Computed values

FeMn3Y2Si4 (P-4m2), sheared by +4.5% between the [001] and [110] axes by PBEsol+DMFT => largest persistent d-electron local moment in the paramagnet 1.971 Bohr magnetons, largest instantaneous d-shell moment m_inst 2.575 Bohr magnetons